Calculations on the Se 3d core level of CoK6Se4 in P63mc (reference: 2H-NbSe2, in space group 194) with DFT (r2SCAN) yield a core-level binding energy referenced to the VBM of 52.81 eV, a ΔBE of -0.29 eV, a core-level shift excluding final-state screening of -1.33 eV and a final-state relaxation component of ΔBE of 1.04 eV.
Calculations on the P 2p core level of Ag2SrP4O12 in P4/nbm (reference: CoP, in space group 62) with DFT (r2SCAN) yield a core-level binding energy referenced to the VBM of 132.89 eV, a ΔBE of 3.39 eV, a core-level shift excluding final-state screening of 0.68 eV and a final-state relaxation component of ΔBE of 2.71 eV.
With DFT (r2SCAN), we obtain for the O 1s core level of Ba4In6O13 in Iba2 (reference: IrO2, in space group 136) a core-level binding energy referenced to the VBM of 528.58 eV, a ΔBE of -1.42 eV, a core-level shift excluding final-state screening of -2.67 eV and a final-state relaxation component of ΔBE of 1.24 eV.
Calculations on the O 1s core level of M-type gadolinium tantalate in C2/c with hybrid DFT (HSE06) yield a core-level binding energy referenced to the VBM of 526.44 eV.